Computed values

When Ta4Pt5Ge5 (space group I-4) is calculated with r2SCAN, the unit-cell volume (Z = 2) is 539.6 Å³.
We ran r2SCAN+U on Rb2Co2O3 (space group Pnma) and found that its unit-cell volume (28 atoms) is 570.9 Å³.
When In3Al2P5 (space group R3m) is calculated with HSE06, the unit-cell volume (hexagonal axes, 30 atoms) is 706.3 Å³.
When PtNi2Si (space group I4/mcm) is calculated with optB86b-vdW, the unit-cell volume is 194.0 Å³ and the number of atoms in the cell is 16.
When RaCuO2 (space group Cmcm) is calculated with r2SCAN+U, the unit-cell volume (Z = 4) is 282.9 Å³ and the volume per atom is 17.68 Å³.
When ZnCuAl4O8 (space group F-43m) is calculated with r2SCAN, the unit-cell volume is 527.1 Å³ and the number of formula units Z is 4.
When Sr2Mg2As2Se (space group R-3m) is calculated with r2SCAN, the unit-cell volume (hexagonal axes, Z = 3) is 560.7 Å³.
When K2HfO3 (space group Cmc2_1) is calculated with r2SCAN, the unit-cell volume is 423.6 Å³ and the number of formula units Z is 4.
When YIn3O6 (space group P2_1/c) is calculated with r2SCAN, the unit-cell volume is 1042 Å³ and the number of atoms in the cell is 80.
We ran PBEsol on La2AlO2 (space group I4/mmm) and found that its unit-cell volume is 223.0 Å³ and its number of formula units Z is 2.
When BaAg2SiS4 (space group I-42m) is calculated with r2SCAN, the unit-cell volume is 369.1 Å³ and the number of formula units Z is 2.
We ran r2SCAN on LaNiRhSnAs (space group P4/nmm) and found that its unit-cell volume is 193.4 Å³ and its number of atoms in the cell is 10.
We ran r2SCAN on MnFe6Co5 (space group Cmmm) and found that its unit-cell volume (24 atoms) is 277.2 Å³.
We ran r2SCAN on Rb5Cl4I (space group C2/m) and found that its unit-cell volume is 775.7 Å³ and its number of formula units Z is 2.
When CdZn2Te3 (space group Cc) is calculated with HSE06, the unit-cell volume is 743.8 Å³ and the number of atoms in the cell is 24.
We ran HSE06 on HfNiGe2 (space group P4/nmm) and found that its unit-cell volume (8 atoms) is 126.8 Å³.
When CaRuO3 (space group I4/mcm) is calculated with LDA (remark: doubtful), the unit-cell volume is 220.0 Å³ and the number of formula units Z is 4.
When KCu(CO3)F (space group Pmc21) is calculated with r2SCAN+U, the unit-cell volume (14 atoms) is 179.3 Å³.
We ran AM05 on Hf3ZrN4 (space group Pmmm) and found that its unit-cell volume is 92.19 Å³ and its number of formula units Z is 1.
When Mg4InGaAs2N8 (space group Pm) is calculated with MACE-MPA-0 (machine-learned potential), the unit-cell volume (16 atoms) is 203.5 Å³ and the volume per atom is 12.72 Å³.
We ran HISS+SOC on ScCuS2 (space group P3m1) and found that its unit-cell volume (Z = 1) is 73.60 Å³.
We ran optB88-vdW on Lu5Sn3 (space group P63/mcm) and found that its unit-cell volume (Z = 2) is 418.1 Å³.
We ran PBE on KBiZr2O6 (space group Pmm2) and found that its unit-cell volume (10 atoms) is 148.3 Å³ and its volume per atom is 14.83 Å³.
We ran AM05 on CaFe2O4-type SrIn2O4 and found that its unit-cell volume is 371.3 Å³, its number of formula units Z is 4 and its volume per atom is 13.26 Å³.
When SrTiO3 (space group P4mm) is calculated with SCAN, the unit-cell volume (Z = 1) is 59.77 Å³ and the volume per atom is 11.95 Å³.
When BaPd2PGe (space group P4mm) is calculated with SCAN, the unit-cell volume (5 atoms) is 101.4 Å³.
When InGa6Sb7 (space group R3) is calculated with HSE06, the unit-cell volume (hexagonal axes) is 1249 Å³, the number of formula units Z is 3 and the volume per atom is 29.73 Å³.
We ran MACE-MPA-0 (machine-learned potential) on BaZrO3 (space group R-3) and found that its unit-cell volume (hexagonal axes, Z = 6) is 510.1 Å³ and its volume per atom is 17.00 Å³.
When T-La2CuO4 (space group I4/mmm) is calculated with r2SCAN+rVV10, the unit-cell volume (14 atoms) is 186.6 Å³.
We ran LDA on NaCl-type ZnTe and found that its unit-cell volume is 178.6 Å³ and its number of atoms in the cell is 8.
When ScCu2 (space group I4/mmm) is calculated with AM05, the unit-cell volume (Z = 2) is 87.42 Å³.
When Bi7Te5 (space group P-3m1) is calculated with r2SCAN+rVV10, the unit-cell volume (Z = 1) is 415.8 Å³.